Calculated properties

Q: What does r2SCAN+rVV10 give for C2H2AgClN2S2 (P212121)?
A: The formation energy relative to the convex hull is 237 meV atom⁻¹, the E$_{coh}$ is 4.09 eV/atom and the mass density is 2.90 g/cm³.

Q: What does r2SCAN+D3(BJ)-ATM give for a Cu-on-Nb substitution (Cu$_\text{Nb}$) in δ′-niobium(III) nitride (P6$_{3}$/mmc) (1 in 18)?
A: The substitution energy is 3.72 eV.

Task: estimate the r2SCAN+rVV10 with HSE06 band edges result for monoclinic Al$_{2}$O$_{3}$(100) on an InSb(100) substrate.
Answer: valence band offset (Al$_{2}$O$_{3}$ relative to InSb) -4.32 eV

Q: What does r²SCAN give for Sr2Ag3Ga2 (Cmcm)?
A: The R at λ = 450 nm is 59 %, the R at λ = 550 nm is 58 %, the R at λ = 633 nm is 56 % and the R at λ = 650 nm is 56 %.

Q: What does r²SCAN give for In$_{7}$Pt$_{2}$Sc (I4/mmm)?
A: The scandium 3d density of states at the Fermi energy per eV per scandium atom is 0.60, the platinum 5d density of states at the Fermi energy per eV per platinum atom is 0.14, the indium 5s density of states at the Fermi energy per eV per indium atom is 0.060 and the indium 5p density of states at the Fermi energy per eV per indium atom is 0.21.

Q: What does r²SCAN give for ZnRh$_{2}$Ca$_{2}$ (Immm)?
A: The calcium 3d density of states at the Fermi energy per eV per calcium atom is 0.19, the rhodium 4d density of states at the Fermi energy per eV per rhodium atom is 0.54 and the zinc 3d density of states at the Fermi energy per eV per zinc atom is 0.019.

Q: What does r²SCAN give for tribarium tungstate (Ba$_{3}$WO$_{6}$) (R$\bar{3}$) (at 300 K)?
A: The κ$_{L}$,a is 2.8 W/m-K, the lattice thermal conductivity along [010] is 2.8 W/m-K and the lattice part of the thermal conductivity along c is 2.5 W/m-K.

Q: What does r2SCAN+rVV10 give for rock-salt RbBr (Fm-3m)?
A: The average on-site force constant of Rb is 30 N/m and the average on-site force constant of Br is 29 N/m.

Task: estimate the r²SCAN result for Al$_{17}$Fe$_{7}$Ti$_{6}$ (Fm$\bar{3}$m).
Answer: formation energy -0.38 eV/atom

Q: What does r²SCAN give for Y6CP2Te3 (C2/m)?
A: The mean atoms-in-molecules (AIM) charge on Y is 1.77 e, the mean atoms-in-molecules (AIM) charge on C is -2.39 e, the mean atoms-in-molecules (AIM) charge on P is -2.03 e and the mean atoms-in-molecules (AIM) charge on Te is -1.39 e.

Task: estimate the r²SCAN result for GaAuZr (P$\bar{6}$m2).
Answer: D(E$_{F}$) with spin-orbit interaction 0.31 per eV per atom

Q: What does r2SCAN+rVV10 give for WRbCsSe$_{4}$ (P2$_{1}$/m)?
A: The calculated band gap is 1.81 eV.

Q: What does r2SCAN+rVV10 give for ZrInCuTe$_{3}$ (P2$_{1}$/m)?
A: The magnitude of e²qQ/h at the In site is 85.9 MHz, the highest nuclear quadrupole resonance frequency of indium is 14.3 MHz, the main component V$_{zz}$ of the EFG tensor at Zr is -2.87 ×10²¹ V/m², the asymmetry parameter of the electric field gradient at Zr is 0.07, the magnitude of e²qQ/h at the Zr site is 12.2 MHz and the highest nuclear quadrupole resonance frequency of zirconium is 3.65 MHz.

Q: What does G0W0+BSE give for VTlF$_{8}$ (Amm2) (+2% uniaxial strain along [001], other dimensions held)?
A: The lowest direct exciton binding energy is 2.362 eV and the energy of the first bright exciton is 3.531 eV.

Q: What does HSEsol give for Au$_{2}$RbCsI$_{2}$F$_{4}$ (Cm)?
A: The calculated band gap is 1.69 eV.

Task: estimate the r²SCAN result for W$_{4}$GaS$_{8}$ (F$\bar{4}$3m).
Answer: 4s-projected electron count per Ga site in the occupied bands 1.0, occupied Ga 4s band center relative to the Fermi level -9.09 eV, 4p-projected electron count per Ga site in the occupied bands 1.7, 5d-projected electron count per W site in the occupied bands 4.9, occupied W 5d band center relative to the Fermi level -3.26 eV and 3p-projected electron count per S site in the occupied bands 4.4